Br1 C1 La1 [C2/m, monoclinic] | DFT-r2SCAN | net moment 0.00 μB per formula unit
ZrAu2Zn [Fm-3m] | DFT-PBEsol | total magnetic moment 0.00 μB/formula unit
N2 Pt1 S2 Sr3 [P-1, triclinic] | DFT-r2SCAN | total spin moment 0.00 μB/formula unit
Mg2 O8 Rh1 V3 [R-3m, rhombohedral] | DFT-r2SCAN | total spin moment per formula unit 6.00 μB
Ca1 Mn2 O12 Si4 [C2, monoclinic] | optB88-vdW (remark: another spin order may be lower) | net moment 8.00 μB per formula unit
Fe53Ni [R32] | DFT-r2SCAN | magnetic moment 146.66 μB/formula unit
Au1 N1 Sc3 [Imma, orthorhombic] | DFT-r2SCAN | net magnetic moment per formula unit 0.00 μB
Ca1 Li1 O4 V1 [I212121, orthorhombic] | DFT-r2SCAN | total spin moment 0.00 μB/formula unit
WIrB4 [P-6m2] | DFT-r2SCAN | total magnetic moment 0.00 μB/formula unit
Hg1 I1 Te1 [C2/m, monoclinic] | r2SCAN+rVV10 | magnetic moment 0.00 μB per formula unit
Mg5Ga3 [I4/mcm] | DFT-r2SCAN | magnetic moment 0.00 μB/formula unit
Ni1 Pt1 [Pmmm, orthorhombic] | DFT-r2SCAN | total magnetic moment 0.00 μB/formula unit
O2 U1 [Fm-3m, cubic] | DFT-PBE | net magnetic moment 2.00 μB/formula unit
Fe1 In1 Rh2 [Fm-3m, cubic] | SOGGA | magnetic moment per formula unit 4.26 μB
Fe5GaAl2 [P4/mmm] | TM | magnetic moment 4.07 μB per formula unit
C2 Co3 O10 Se2 [C2/m, monoclinic] | r2SCAN+rVV10 | total spin moment 0.00 μB per formula unit
Hf5 N6 Th1 [C2/m, monoclinic] | DFT-r2SCAN | total spin moment per formula unit 0.00 μB
Ba2 Bi1 O6 Ru1 [Fm-3m, cubic] | AM05 (remark: not the ground state) | magnetic moment per formula unit 2.99 μB
Ge2 Ni1 Ru1 Sm1 [I-4m2, tetragonal] | MVS (remark: another spin order may be lower) | magnetic moment per formula unit 5.80 μB
KBa4Zn2Al3Bi [P-6m2] | DFT-PBEsol | magnetic moment 0.00 μB/formula unit
Ag1 Br6 Cs1 Tl1 [C2, monoclinic] | r2SCAN+rVV10 | net magnetic moment per formula unit 0.00 μB
Co6 Fe1 [R-3, rhombohedral] | DFT-r2SCAN | net magnetic moment 13.6 μB per formula unit
Co1 Ni5 [P-6m2, hexagonal] | DFT-PBEsol | net moment per formula unit 4.82 μB
La1 Ni3 Si2 [P63/mmc, hexagonal] | DFT-r2SCAN | total spin moment per formula unit 0.00 μB
B1 Ba1 O3 [Pnma, orthorhombic] | DFT-r2SCAN (remark: the magnetic order is undecided) | magnetic moment 0.00 μB per formula unit
Hf1 Hg1 [P4/mmm, tetragonal] | DFT-PBEsol | magnetic moment 0.00 μB/formula unit
Ag2 Au3 [P4/m, tetragonal] | DFT-r2SCAN | total spin moment per formula unit 0.00 μB
Cu1 In5 S4 Se4 [P-42m, tetragonal] | DFT-r2SCAN | total magnetic moment 0.00 μB per formula unit
K1 Mo2 O6 [P4/m, tetragonal] | DFT-r2SCAN (remark: the magnetic order is undecided) | magnetic moment 0.27 μB per formula unit
Ag1 Cr1 Zr2 [P4/nmm, tetragonal] | DFT-r2SCAN | magnetic moment per formula unit 0.00 μB
Hg1 Na2 Sn1 Te4 [I-4, tetragonal] | r2SCAN+rVV10 | total magnetic moment 0.00 μB/formula unit
columbite CoNb2O6 | r2SCAN+U | net moment 3.00 μB/formula unit